DFT results

Q: What does r2SCAN give for W<sub>2</sub>NiB<sub>2</sub> (Immm)?
A: The principal EFG component V<sub>zz</sub> at the B site is 0.51 ×10²¹ V/m², the electric field gradient asymmetry η at the boron nucleus is 0.59, the magnitude of e²qQ/h at the B site is 0.499 MHz and the frequency of the uppermost B NQR line is 0.264 MHz.

Q: What does r²SCAN+rVV10 give for LaTe (P6<sub>3</sub>/mmc)?
A: The principal EFG component V<sub>zz</sub> at the La site is -7.75 ×10²¹ V/m², the electric field gradient asymmetry η at the lanthanum nucleus is 0.00, the magnitude of e²qQ/h at the La site is 38.6 MHz, the frequency of the uppermost La NQR line is 8.27 MHz, the principal EFG component V<sub>zz</sub> at the Te site is 4.55 ×10²¹ V/m² and the electric field gradient asymmetry η at the tellurium nucleus is 0.00.

Task: estimate the r2SCAN result for MgCrZn<sub>4</sub> (F-43m).
Answer: principal EFG component V<sub>zz</sub> at the Mg site 0.00 ×10²¹ V/m², principal EFG component V<sub>zz</sub> at the Cr site 0.00 ×10²¹ V/m², principal EFG component V<sub>zz</sub> at the Zn site -1.37 ×10²¹ V/m², electric field gradient asymmetry η at the zinc nucleus 0.00, magnitude of e²qQ/h at the Zn site 4.04 MHz and frequency of the uppermost Zn NQR line 1.21 MHz

Q: What does r2SCAN give for Au2ZnAl (P4mm)?
A: The principal EFG component V<sub>zz</sub> at the Zn site is -4.01 ×10²¹ V/m², the electric field gradient asymmetry η at the zinc nucleus is 0.00, the magnitude of e²qQ/h at the Zn site is 11.8 MHz, the frequency of the uppermost Zn NQR line is 3.55 MHz, the principal EFG component V<sub>zz</sub> at the Al site is -2.52 ×10²¹ V/m² and the electric field gradient asymmetry η at the aluminum nucleus is 0.00.

Task: estimate the r2SCAN result for K2HgCdF6 (P21/c).
Answer: principal EFG component V<sub>zz</sub> at the K site -1.13 ×10²¹ V/m², electric field gradient asymmetry η at the potassium nucleus 0.09, magnitude of e²qQ/h at the K site 1.65 MHz, frequency of the uppermost K NQR line 0.827 MHz, principal EFG component V<sub>zz</sub> at the Cd site -0.76 ×10²¹ V/m² and electric field gradient asymmetry η at the cadmium nucleus 0.93

Task: estimate the r2SCAN result for La<sub>2</sub>Ru<sub>2</sub>Al (Immm).
Answer: principal EFG component V<sub>zz</sub> at the La site -8.10 ×10²¹ V/m², electric field gradient asymmetry η at the lanthanum nucleus 0.35, magnitude of e²qQ/h at the La site 40.4 MHz, frequency of the uppermost La NQR line 8.54 MHz, principal EFG component V<sub>zz</sub> at the Ru site -12.9 ×10²¹ V/m² and electric field gradient asymmetry η at the ruthenium nucleus 0.55

Task: estimate the r²SCAN+rVV10 result for NaTlIn<sub>2</sub>Br<sub>4</sub> (P2/m).
Answer: principal EFG component V<sub>zz</sub> at the Na site 0.101 ×10²¹ V/m², electric field gradient asymmetry η at the sodium nucleus 0.19, magnitude of e²qQ/h at the Na site 0.253 MHz, frequency of the uppermost Na NQR line 0.127 MHz, principal EFG component V<sub>zz</sub> at the Tl site -3.32 ×10²¹ V/m² and electric field gradient asymmetry η at the thallium nucleus 0.41

Q: What does r2SCAN give for LaSc(PO4)2 (P-3m1)?
A: The principal EFG component V<sub>zz</sub> at the La site is -19.7 ×10²¹ V/m², the electric field gradient asymmetry η at the lanthanum nucleus is 0.00, the magnitude of e²qQ/h at the La site is 98.2 MHz, the frequency of the uppermost La NQR line is 21.0 MHz, the principal EFG component V<sub>zz</sub> at the Sc site is -3.09 ×10²¹ V/m² and the electric field gradient asymmetry η at the scandium nucleus is 0.00.

Q: What does r2SCAN give for Cd<sub>4</sub>Be<sub>3</sub>Si<sub>3</sub>O<sub>12</sub>Se (P-43n)?
A: The principal EFG component V<sub>zz</sub> at the Si site is 0.37 ×10²¹ V/m², the electric field gradient asymmetry η at the silicon nucleus is 0.00, the principal EFG component V<sub>zz</sub> at the O site is -5.19 ×10²¹ V/m², the electric field gradient asymmetry η at the oxygen nucleus is 0.75, the magnitude of e²qQ/h at the O site is 3.22 MHz and the frequency of the uppermost O NQR line is 0.887 MHz.

Task: estimate the r²SCAN+U result for Mn<sub>3</sub>AsO<sub>8</sub> (P6<sub>3</sub>mc).
Answer: principal EFG component V<sub>zz</sub> at the Mn site 1.87 ×10²¹ V/m², electric field gradient asymmetry η at the manganese nucleus 0.87, magnitude of e²qQ/h at the Mn site 15.0 MHz, frequency of the uppermost Mn NQR line 4.04 MHz, principal EFG component V<sub>zz</sub> at the As site -1.31 ×10²¹ V/m² and electric field gradient asymmetry η at the arsenic nucleus 0.00

Task: estimate the r²SCAN+rVV10 result for Y8SiTe3Se3 (R-3m).
Answer: principal EFG component V<sub>zz</sub> at the Si site 0.04 ×10²¹ V/m², electric field gradient asymmetry η at the silicon nucleus 0.00, principal EFG component V<sub>zz</sub> at the Te site -4.47 ×10²¹ V/m², electric field gradient asymmetry η at the tellurium nucleus 0.99, principal EFG component V<sub>zz</sub> at the Se site 1.44 ×10²¹ V/m² and electric field gradient asymmetry η at the selenium nucleus 0.94

Task: estimate the r2SCAN result for YSbS (P4/nmm).
Answer: principal EFG component V<sub>zz</sub> at the S site -3.83 ×10²¹ V/m², electric field gradient asymmetry η at the sulfur nucleus 0.00, magnitude of e²qQ/h at the S site 6.43 MHz and frequency of the uppermost S NQR line 3.21 MHz